[r²SCAN shifted to the HSE06 gap] Tl2ThF6 (P-62m): refractive index at 589 nm (across c) = 1.81, refractive index at 589 nm (along c) = 1.85
[HSE06] Ag4In3SbO4S4 (I4mm): computed band gap = 0.00 eV